Calculated properties

When cubic Cr-Al compound Cr12Al17 (I-43m) is calculated with DFT-r2SCAN, the largest spin moment within a sphere is 2.58 μB, the mean spin splitting in the top 1 eV of filled states is 0.035 eV, the mean spin splitting in the bottom 1 eV of empty states is 0.039 eV and the best other order less best altermagnet is 0.4 meV per magnetic atom.

When triclinic Cu2MnPaO6 (copper manganese protactinium oxide) (P1) is calculated with r2SCAN+U, the largest spin moment within a sphere is 3.32 μB.

We ran DFT-r2SCAN on orthorhombic AgCrSnS4 (silver chromium tin sulfide) (Imma) and found that its largest spin moment within a sphere is 2.76 μB and its best other order less best altermagnet is -29 meV per magnetic atom.

When monoclinic Y-Co-Au compound Y8CoAu2 (C2/m) is calculated with DFT-r2SCAN, the largest spin moment within a sphere is 1.55 μB.

When Ti3Au2Al3 (Pmmm) is calculated with DFT-r2SCAN, the largest spin moment within a sphere is 0.95 μB.

When monoclinic MgSc2Br6 (magnesium scandium bromide) (C2/m) is calculated with r2SCAN+rVV10, the largest spin moment within a sphere is 0.59 μB.

When rhombohedral Ta-V-Fe compound Ta2V3Fe (R-3m) is calculated with DFT-r2SCAN, the largest spin moment within a sphere is 1.54 μB.

We ran DFT-r2SCAN on tetragonal Ca2MnRh4Sb3 (calcium manganese rhodium antimonide) (P-4m2) and found that its largest spin moment within a sphere is 3.91 μB.

We ran DFT-r2SCAN on tetragonal Ti-Ta-Pt compound Ti4TaPt5 (P4/mmm) and found that its largest spin moment within a sphere is 0.62 μB.

When cubic BaMn4Sb12 (barium manganese antimonide) (Im-3) is calculated with r2SCAN+rVV10, the largest spin moment within a sphere is 3.59 μB and the best other order less best altermagnet is -40 meV per magnetic atom.

When monoclinic La2Fe2C3 (lanthanum iron carbide) (C2/m) is calculated with DFT-r2SCAN, the largest spin moment within a sphere is 1.72 μB.

When trigonal K2FeS2F (P-3m1) is calculated with DFT-r2SCAN, the largest spin moment within a sphere is 3.81 μB.